Simulation summary

* SrCa4Te5 in #139, at 300 K: r2SCAN+rVV10 κph ∥ a 8.9 W/(m K), κL along b 8.9 W/(m K), lattice thermal conductivity along the c axis 5.7 W/(m K)
* NaLiRhCl6 in P-31c: HSE06 hybrid DFT computed smallest direct gap 1.11 eV